DFT results

CuAgTlAlS4 [I-4] by OFR2 → unit cell volume (16 atoms) 341.8 Å³, volume per atom 21.37 Å³
GeSiN2O [P2_1] by PBEsol → unit-cell volume 129.0 Å³, number of atoms in the cell 10
BiScY2O6 [R3] by SevenNet-0 (machine-learned potential) → unit cell volume (hexagonal axes, 30 atoms) 440.9 Å³, volume per atom 14.70 Å³
Hf3CuN4 [Pm-3m] by OFR2 → volume of the unit cell (8 atoms) 88.16 Å³
SnGeS2 [Cm] by CHGNet 0.3.0 (machine-learned potential) (remark: doubtful: it relaxed to a cell whose proportions differ from the given one's by over 8%) → volume of the unit cell 192.4 Å³, number of formula units Z 2
MoWSe4 [P-3m1] by rev-vdW-DF2 → volume of the conventional unit cell 247.2 Å³, number of atoms in the cell 12
HT-PtTiGe by LDA → cell volume V (12 atoms) 179.0 Å³
AlZn2SiPSe4 [I-4] by r2SCAN → unit cell volume (Z = 8) 1624 Å³
Al4PAs3 [Amm2] by PBE → unit cell volume 365.4 Å³, number of formula units Z 2
C17H22B10 [P-1] by rVV10 (remark: doubtful) → unit-cell volume (Z = 2) 883.0 Å³
Rh4MnHf5 [P4/mmm] by r2SCAN → unit cell volume 168.8 Å³, number of atoms in the cell 10
Na2MgSnSe4 [I-4] by PET-OMat-S (machine-learned potential) (remark: doubtful: it relaxed to a cell whose proportions differ from the given one's by over 8%) → conventional cell volume (16 atoms) 493.2 Å³
LiBTeO5 [P-1] by r2SCAN → unit cell volume (16 atoms) 155.7 Å³
MgK2O2 [Immm] by PBEsol → unit cell volume (10 atoms) 179.2 Å³
RhCaN [P4/mmm] by r2SCAN-L → unit-cell volume (3 atoms) 48.40 Å³
Mo2WTa [Immm] by r2SCAN+SOC → volume of the conventional unit cell 129.7 Å³, number of atoms in the cell 8
Ga2Cu2ScY [P-3m1] by LDA → unit cell volume (Z = 1) 100.9 Å³
Zn2Mg2S3Se [P3m1] by PBE → unit-cell volume 179.7 Å³, number of formula units Z 1
W3Zn2O8 [R3m] by r2SCANh → unit cell volume (hexagonal axes, Z = 3) 444.6 Å³
Zn7Ag5 [C2/m] by r2SCAN → volume of the conventional unit cell 369.6 Å³, number of atoms in the cell 24, volume per atom 15.40 Å³
Ag2KAs4 [I4/mmm] by PBE → unit cell volume (Z = 2) 382.6 Å³
PdAu [Pmmn] by r2SCAN+SOC → cell volume V 64.45 Å³, number of atoms in the cell 4
Sn2Mg6Ge [P-3m1] by r2SCAN → cell volume 219.1 Å³, number of formula units Z 1
NiCo5Ir4 [P4/mmm] by SevenNet-0 (machine-learned potential) → unit cell volume 122.3 Å³, number of formula units Z 1, volume per atom 12.23 Å³
SnZnSc2O6 [R3] by PBEsol → conventional cell volume (hexagonal axes) 347.3 Å³, number of atoms in the cell 30
Ir4Ta4SrBa3 [I4mm] by r2SCAN → unit cell volume 657.1 Å³, number of atoms in the cell 24, volume per atom 27.38 Å³
InGa2AlP4 [R3m] by PBEsol → conventional cell volume (hexagonal axes) 1031 Å³, number of formula units Z 6
ZnPbSe2 [R3m] by LDA → conventional cell volume (hexagonal axes) 307.6 Å³, number of formula units Z 3
CaCu4Ag [F-43m] by r2SCAN → unit-cell volume (24 atoms) 359.0 Å³
Y2GaTe [Cmcm] by r2SCAN → unit cell volume (Z = 4) 424.4 Å³
ZnHgO2 [R3m] by MACE-MPA-0 (machine-learned potential) → volume of the unit cell (hexagonal axes, 24 atoms) 362.3 Å³, volume per atom 15.10 Å³
MgAu3 [Pm-3m] by r2SCAN → conventional cell volume (Z = 1) 69.20 Å³